Compound	Symmetry	Method	Remark	Result	lab value
Na5HF4	R-3m	r²SCAN	-	E above hull 3 meV/atom; cohesive energy per atom 3.54 eV/atom; D_calc 2.58 g/cm^3	-
Nd2NI3	C2/m	r²SCAN+rVV10	4f levels left out	E above hull 36 meV/atom; D_calc 5.78 g/cm^3; SOC-corrected formation energy -1.681 eV/atom	-
BaZnB2O5	C2	r²SCAN	-	E above hull 9 meV/atom; cohesive energy per atom 5.96 eV/atom; D_calc 4.27 g/cm^3	-
lithium hydrazinium fluoroberyllate	Pna21	r²SCAN	-	E above hull 107 meV/atom; cohesive energy per atom 4.00 eV/atom; D_calc 1.91 g/cm^3	density 1.87 g/cm³
CaIn2Se4	I422	r²SCAN+rVV10	-	E above hull 73 meV/atom; cohesive energy per atom 3.69 eV/atom; D_calc 5.09 g/cm^3	-
RaNiIO6	P312	r²SCAN	-	E above hull 0.0 meV/atom; cohesive energy per atom 3.98 eV/atom; D_calc 6.17 g/cm^3; SOC-corrected formation energy -1.259 eV/atom	-
YFeSbO6	P312	r²SCAN+U	-	E above hull 80 meV/atom; D_calc 5.41 g/cm^3; SOC-corrected formation energy -2.207 eV/atom	-
BaLaMnNbO6	P1	r²SCAN+U	-	E above hull 21 meV/atom; D_calc 6.31 g/cm^3	-
GaZrF5	P21/c	r²SCAN	-	E above hull 90 meV/atom; cohesive energy per atom 5.20 eV/atom; D_calc 4.25 g/cm^3	-
Ba3TaP3O	Pnma	r²SCAN+rVV10	-	E above hull 0.0 meV/atom; cohesive energy per atom 5.27 eV/atom; D_calc 4.85 g/cm^3; SOC-corrected formation energy -1.705 eV/atom	-
Na4TlF5	C2/m	r²SCAN	-	E above hull 61 meV/atom; cohesive energy per atom 3.75 eV/atom; D_calc 4.58 g/cm^3; SOC-corrected formation energy -2.659 eV/atom	-
Na3NpSb2Se6	C2/m	r²SCAN+rVV10	-	E above hull 16 meV/atom; cohesive energy per atom 3.57 eV/atom; D_calc 5.49 g/cm^3; SOC-corrected formation energy -1.041 eV/atom	-
KCuPO4	Pbca	r²SCAN	-	E above hull 0.0 meV/atom; cohesive energy per atom 4.80 eV/atom; D_calc 3.20 g/cm^3	-
K2Sc2PuS6	C2/m	r²SCAN+rVV10	-	E above hull 20 meV/atom; cohesive energy per atom 4.93 eV/atom; D_calc 3.57 g/cm^3; SOC-corrected formation energy -1.988 eV/atom	-
C5H6O3	P21/c	r²SCAN+rVV10	-	E above hull 239 meV/atom; cohesive energy per atom 4.81 eV/atom; D_calc 1.51 g/cm^3	-
NaCoRuCl6	C2	r²SCAN+U	-	E above hull 14 meV/atom; D_calc 3.20 g/cm^3	-
Ga4GeS7	Pc	r²SCAN	-	E above hull 7 meV/atom; cohesive energy per atom 3.71 eV/atom; D_calc 3.45 g/cm^3	-
C9H7NS2	P21/c	r²SCAN+rVV10	-	E above hull 187 meV/atom; cohesive energy per atom 5.07 eV/atom; D_calc 1.52 g/cm^3	-
BaSn2VF8	P-1	r²SCAN+U	-	E above hull 88 meV/atom; D_calc 4.89 g/cm^3; SOC-corrected formation energy -2.963 eV/atom	-
Na2CaCoO4	I-4	r²SCAN+U	-	E above hull 95 meV/atom; D_calc 3.42 g/cm^3	-
Rb2HgPu3O12	P-1	r²SCAN+U	-	E above hull 70 meV/atom; D_calc 6.81 g/cm^3	-
garnet-type Na3Sc2V3O12	-	r²SCAN	-	E above hull 0.0 meV/atom; cohesive energy per atom 5.86 eV/atom; D_calc 3.37 g/cm^3	-
C14H8AsF8N3S	C2/c	r²SCAN+rVV10	-	E above hull 277 meV/atom; cohesive energy per atom 4.96 eV/atom; D_calc 2.02 g/cm^3	-
AlHCl4	C2/c	r²SCAN+rVV10	-	E above hull 61 meV/atom; cohesive energy per atom 3.27 eV/atom; D_calc 2.05 g/cm^3	-
Ba3(PSe4)(PO4)	P-1	r²SCAN	-	E above hull 0.0 meV/atom; cohesive energy per atom 4.87 eV/atom; D_calc 4.72 g/cm^3	-
Ca8AsP3I4	R-3m	r²SCAN+rVV10	-	E above hull 1 meV/atom; cohesive energy per atom 3.97 eV/atom; D_calc 3.50 g/cm^3; SOC-corrected formation energy -1.640 eV/atom	-
NaBrO4·H2O	C2/c	r²SCAN	-	E above hull 186 meV/atom; cohesive energy per atom 2.94 eV/atom; D_calc 2.63 g/cm^3	-
CuHgPtO4	Imma	r²SCAN+U	-	E above hull 0.0 meV/atom; D_calc 9.92 g/cm^3; SOC-corrected formation energy -0.705 eV/atom	-
Sr2CuO2Cl2	I4/mmm	r²SCAN+U	-	E above hull 0.0 meV/atom; D_calc 4.58 g/cm^3	-
SrTm2O4	Pnma	r²SCAN	4f levels left out	E above hull 0.0 meV/atom; D_calc 8.31 g/cm^3	-
LaTiSi2O7	C2	r²SCAN+U	-	E above hull 28 meV/atom; D_calc 4.30 g/cm^3	-
YPaN2Se	I4mm	r²SCAN	-	E above hull 0.0 meV/atom; cohesive energy per atom 6.56 eV/atom; D_calc 7.71 g/cm^3; SOC-corrected formation energy -2.053 eV/atom	-